Computed values

Calculations on Bi3GaO6 in Cmc21 with HSE06 yield a calculated band gap of 3.69 eV.
With r2SCAN, we obtain for Hf₂Mo in I4/mmm a calculated band gap of 0.00 eV.